At the PET-MAD-S 1.6 (machine-learned potential) level, trigonal NbSiC2 (P3m1, #156) shows a cell volume V of 98.18 Å³, a number of atoms in the cell of 8 and a volume per atom of 12.27 Å³.
At the TPSS level, tetragonal Al3BN2P2 (P-4m2, #115) shows a cell volume V of 103.9 Å³ and a number of formula units Z of 1.
According to r2SCAN meta-GGA, rhombohedral Rb3K2LiP2 (R-3m, #166) has a cell volume V (hexagonal axes) of 771.0 Å³ and a number of formula units Z of 3.
According to PET-OMat-S (machine-learned potential), tetragonal CoPtNi2 (P4/mmm, #123) has a cell volume V (Z = 1) of 48.58 Å³.
At the r2SCAN+rVV10 level, AgAsSe3 (Pca21) shows a cell volume V (20 atoms) of 516.2 Å³.
At the r2SCAN-L level, L12 TiPd3 (Pm-3m) shows a cell volume V of 60.12 Å³ and a number of formula units Z of 1.
According to PET-OMAD-S+D3(BJ) (machine-learned potential), monoclinic HfZrCl8 (P2, #3) has a cell volume V of 255.0 Å³ and a number of formula units Z of 1.
At the rMS-RPBEl level, scheelite-type BaWO4 shows a cell volume V (24 atoms) of 428.0 Å³.
According to r2SCAN meta-GGA, CdGeP2 chalcopyrite has a cell volume V of 359.6 Å³ and a number of formula units Z of 4.
At the DFT (PBEsol) level, monoclinic TaNbPt2 (C2/m, #12) shows a cell volume V of 254.8 Å³ and a number of formula units Z of 4.
At the PET-OMAD-S (machine-learned potential) level, Nb2CN (P4/nmm) shows a cell volume V (Z = 2) of 86.45 Å³.
At the rigid-ion Morse (force field) level, Si3GeO8 (C2) shows a cell volume V of 347.7 Å³ and a number of formula units Z of 2.